Computed values

formula; space group; method; result
ReNClF4; P-1; r²SCAN+rVV10; "unit cell volume 218.5 Å³; number of atoms in the cell 14; volume per atom 15.61 Å³"
LuNbO4; P-4m2; DFT-PBEsol; "volume of the conventional unit cell 65.08 Å³; number of formula units Z 1; volume per atom 10.85 Å³"
CoNiB; Fmmm; DFT-PBEsol; "cell volume V 201.2 Å³; number of formula units Z 8; volume per atom 8.383 Å³"
potassium molybdenum oxide (KMo2O5); Immm; r²SCANh; "volume of the conventional unit cell 447.0 Å³; number of formula units Z 4"
potassium lithium nickel bromide (K2LiNiBr6); R-3m; r²SCAN+U+rVV10; unit cell volume (hexagonal axes, 60 atoms) 1636 Å³
Ti5Mg3; Cmmm; r²SCAN+SOC; conventional cell volume (16 atoms) 295.5 Å³
B32 NaTl; -; PET-MAD-S 1.6 (machine-learned potential); "unit-cell volume 420.5 Å³; number of formula units Z 8; volume per atom 26.28 Å³"
ordered Cs0.5Rb0.5K0.75Na0.25S; Fmm2; DFT (LDA); "unit cell volume 1469 Å³; number of atoms in the cell 48"
tantalum niobium oxide (Ta5Nb3O12); P1; hybrid DFT (HSE06); "unit-cell volume 271.4 Å³; number of formula units Z 1"
KBa3Hf2Nb2O12; P-4m2; r²SCAN+rVV10; unit-cell volume (20 atoms) 276.6 Å³
zinc tin nitride (ZnSnN2); P-6m2; PBE+D3(BJ); "volume of the unit cell (4 atoms) 59.51 Å³; volume per atom 14.88 Å³"
Rh2O3(II)-type In2O3; -; DFT-PBE; "unit cell volume 256.9 Å³; number of atoms in the cell 20"
zinc manganese oxide (Zn4MnO5); P3m1; r²SCAN+U; "conventional cell volume 242.0 Å³; number of formula units Z 2"
Au7Hg; I4/mmm; revTPSS; "unit cell volume 277.9 Å³; number of atoms in the cell 16; volume per atom 17.37 Å³"
samarium gold oxide (SmAuO3); Pm-3m; PET-OMat-S (machine-learned potential); "unit cell volume 70.33 Å³; number of formula units Z 1; volume per atom 14.07 Å³"
RbLiH2I4; I222; DFT (r2SCAN); "unit cell volume 557.0 Å³; number of formula units Z 2"
LiLaEuCd intermetallic; F-43m; DFT (r2SCAN); "unit cell volume 486.6 Å³; number of formula units Z 4"
MnCoNiZn intermetallic; F-43m; DFT-PBEsol; "unit cell volume 179.9 Å³; number of atoms in the cell 16"
RbCaCl3; Pm-3m; PET-MAD-S 1.6 (machine-learned potential); "volume of the conventional unit cell 154.9 Å³; number of formula units Z 1"
barium calcium niobium oxide (BaCaNb2O6); P4/mmm; DFT-PBE; "unit cell volume 135.5 Å³; number of formula units Z 1"
lithium tungsten sulfide (LiW3S6); P-3m1; GFN1-xTB (tight binding); "volume of the unit cell 155.9 Å³; number of formula units Z 1"
thallium indium zirconium telluride (Tl5In3Zr2Te8); P1; DFT (r2SCAN); "unit-cell volume 611.6 Å³; number of atoms in the cell 18"
EuCuP; P63/mmc; DFT (LDA); "cell volume V 107.4 Å³; number of formula units Z 2"
ScLaBiRuO6; R3; DFT-PBEsol; unit cell volume (hexagonal axes, 30 atoms) 376.8 Å³